Computed values

Crystal  Symmetry  Method  Maximum polar LO phonon wavenumber [cm⁻¹]  lab value
NbS2F2  P-1  r2SCAN and r2SCAN+rVV10  594  -
ordered CdTe0.5Se0.5  P3m1  r2SCAN and r2SCAN+rVV10  196  CdTe0.5Se0.5 (alloy, wurtzite, P63mc): zone-centre LO phonon = 194 cm⁻¹ (single crystal, 300 K, CdSe-like mode, average of A1 and E1, far-infrared reflectivity)
ordered CuIn0.5Al0.5Se2  I-42m  r²SCAN  378  -
Pb2O3  P2_1/c  r²SCAN  541  -
orthorhombic VInO4  -  r²SCAN  1008  -
johannsenite (MnCaSi2O6)  -  PBEsol+U  1099  -
NH3  P2_13  r2SCAN and r2SCAN+rVV10  3519  -
Al5AuS8  F-43m  r²SCAN  477  -
ReCaBa2O6  P-1  PBEsol+U  651  -
BaZnSe2O6  P2_1/c  r²SCAN  864  -
BaBAsS4  Pnma  r2SCAN and r2SCAN+rVV10  955  -
α-KB3H8  -  r²SCAN  2561  -
Hg3S2F2  I2_13  r²SCAN  331  -
Ba3GeS5  Pnma  r2SCAN and r2SCAN+rVV10  446  -
orthorhombic Bi2Se3  Pnma  r2SCAN and r2SCAN+rVV10  193  -
BaGeIrO6  P312  r2SCAN and HSE06  710  -